{"formula": "ZrSiO4", "sg": "I4_1/amd", "case": "element: Si, hole: whole", "xc": "r2SCAN, with a whole hole", "first-inflection energy of the silicon K absorption edge with a full 1s core hole [eV]": 1844.1, "Si K-edge first-peak energy with a full core hole [eV]": 1847.6, "σ_abs at the first Si K-edge XAS peak (FCH) [Mb]": 0.435, "position of the most intense feature in the silicon K-edge spectrum calculated with a full 1s hole [eV]": 1847.6}